Simulation summary

Formula & Symmetry & Method & Result \\
\hline
LaNi$_{3}$Zn$_{2}$ & No. 65 & DFT (r2SCAN) & cell volume 183.0 Å³; number of formula units Z 2 \\
GaAlP2 & P-4m2 & DFT-PBEsol & cell volume 81.20 Å³; number of formula units Z 1; volume per atom 20.30 Å³ \\
In$_{2}$Ga$_{2}$S$_{5}$Se & No. 5 & DFT-PBEsol & cell volume 409.7 Å³; number of atoms in the cell 20; volume per atom 20.49 Å³ \\
CaRuNiSi2 & I-4m2 & MACE-MPA-0 (machine-learned potential) & cell volume (10 atoms) 162.8 Å³ \\
Cs2PdH4 & I4/mmm & DFT-PBEsol & cell volume 331.1 Å³; number of atoms in the cell 14 \\
Ti4TaV3N4 & I4mm & DFT (r2SCAN) & cell volume (24 atoms) 276.0 Å³ \\
ThCr2Si2-type LaCo$_{2}$Si$_{2}$ & - & SevenNet-0 (machine-learned potential) & cell volume (10 atoms) 161.8 Å³ \\
NaNi$_{3}$O$_{6}$ & No. 8 & DFT (r2SCAN) & cell volume 230.4 Å³; number of atoms in the cell 20 \\
ReO$_{3}$ & No. 62 & DFT-PBE & cell volume 197.9 Å³; number of atoms in the cell 16; volume per atom 12.37 Å³ \\
Li$_{2}$BaSiS$_{4}$ & No. 121 & r²SCAN+D4 & cell volume 347.7 Å³; number of formula units Z 2 \\
tetragonal URb₂S₄ & No. 139 & r²SCAN+rVV10 & cell volume (Z = 2) 434.3 Å³; volume per atom 31.02 Å³ \\
Cu2CdGe3S8 & P2 & DFT (r2SCAN) & cell volume (Z = 1) 296.8 Å³; volume per atom 21.20 Å³ \\
CaAu2AgZn2 & P-3m1 & HSE03 & cell volume 117.7 Å³; number of atoms in the cell 6 \\
TiTaB$_{4}$ & No. 191 & DFT-PBE & cell volume 53.22 Å³; number of formula units Z 1 \\
Sc$_{3}$Ag$_{2}$Au & No. 123 & DFT (r2SCAN) & cell volume (6 atoms) 118.3 Å³; volume per atom 19.72 Å³ \\
ZrNbSi$_{4}$ & No. 38 & DFT-PBEsol & cell volume 185.7 Å³; number of formula units Z 2; volume per atom 15.47 Å³ \\